When TaCo2Zn (space group Fm-3m, No. 225) is calculated with r²SCAN, the volume is 12.9 Å³ per atom.
When Pb3Sn2S3Se2 (space group R3m) (at 2 GPa) is calculated with HSE, the volume is 26.1 Å³ per atom.
When BaZn2AlGe (space group Fmm2, No. 42) is calculated with PET-OMat-S (machine-learned potential), the volume is 22.7 Å³ per atom.
We ran r²SCAN on AgKIn2O2 (space group Cm, No. 8) and found that its volume is 22.1 Å³ per atom.